With r2SCAN+rVV10, we obtain for RaGdCuSe3 (Cmcm) a ΔE to next VB (same spin) of 0.03 eV.
Calculations on Co2P2O7 (P-1) with r2SCAN+U yield a ΔE to next VB (same spin) of 0.00 eV.